Computed values

Within DFT (r2SCAN), CrGe (C2/m, No. 12) is found to have a formation energy with respect to competing phases of 15 meV/atom and a DOS at EF of 0.45 per eV per atom.
LiSbS2 (Cc, No. 9) was studied in DFT (r2SCAN), where its lightest principal electron mass equals 0.12 m0, its effective electron mass mn* in the direction of largest mass equals 2.18 m0, its electron effective mass for density of states calculations equals 2.29 m0, its vertical energy gap from the conduction band edge to the next band up equals 1.60 eV, its smallest splitting between the lowest and next conduction bands near the conduction band minimum equals 0.31 eV and its minimum eigenvalue of the hole effective-mass tensor equals 0.20 m0.
KSeF5 (I4mm, No. 107) was studied in PBE0, where its calculated lowest direct bandgap equals 7.69 eV, its crystal density equals 1.94 g cm⁻³ and its formation energy with respect to competing phases equals 39 meV/atom.
α-AlF3 was studied in DFT (PBE), where its conduction-band effective mass equals 0.55 m0.